Simulation summary

BeMg$_3$ (space group P6$_3$/mmc) by PBEsol (remark: doubtful: the cell and its end members may not have kept one structure) => alloy formation energy referenced to the P63/mmc phases of beryllium and magnesium 243.1 meV atom⁻¹